Calculated properties

Q: What does r2SCAN with the coupling to phonons give for YSc2Zr2N5 [C2/m] (spin-orbit: if heavy)?
A: The linear specific heat coefficient γel (r2SCAN, incl. any SOC correction) is 6.70 mJ/(mol K²).

Q: What does Eliashberg theory (on r2SCAN's linear response, with PBEsol's spin-orbit correction) give for PtGe4 [Ccce]?
A: The linear specific heat coefficient γel (r2SCAN, incl. any SOC correction) is 2.40 mJ/(mol K²), the anisotropic Eliashberg Tc (r2SCAN, with any spin-orbit correction) is 0.0 K, the dimensionless e-ph coupling constant is 0.26, the Tc (iso. Eliashberg, r2SCAN, incl. any SOC correction) is 0.0 K, the λ⟨ω²⟩ (r2SCAN, with any SOC correction) is 69 meV² and the r2SCAN logarithmically averaged phonon energy ħω_log, with the spin-orbit coupling correction if any is 13.2 meV.